Computed values

LiCaFeN2 (space group P21/c)
functional: r2SCAN
cell volume: 229.4 Å³
number of formula units Z: 4

TaOS (space group Cmmm)
functional: PBEsol
cell volume (Z = 4): 181.3 Å³

SnSiC₂ (space group P6₃mc)
functional: PBEsol
cell volume: 104.7 Å³
number of formula units Z: 2
volume per atom: 13.08 Å³

Sc₂In₃AlN₆ (space group P3m1)
functional: r2SCAN
cell volume (Z = 1): 138.5 Å³